{"compound": "silver magnesium indium selenide AgMg2InSe4", "space_group": "Cm, No. 8", "method": "GW (G₀W₀@r²SCAN)", "quasiparticle weight at valence top": 0.76, "quasiparticle weight at conduction bottom": 0.79}
{"compound": "barium titanium oxide BaTi2O5", "space_group": "C2/m, No. 12", "method": "GW (G₀W₀@r²SCAN)", "quasiparticle weight at valence top": 0.73, "quasiparticle weight at conduction bottom": 0.75}